Calculated properties

formula  symmetry  case  functional  cleaving energy [J/m2]
MoWTe4  C2/m  2D sheet, 2 layers  optB88-vdW  0.41
rhombohedral indium(II) selenide  -  2D sheet, 1 layer  PET-OMAD-S+D3(BJ) (machine-learned potential)  0.50
lead monoxide (PbO)  P4/nmm  2D sheet, 3 layers  rVV10  0.46
SnSSe  P3m1  sheet, 3 layers  LDA  0.19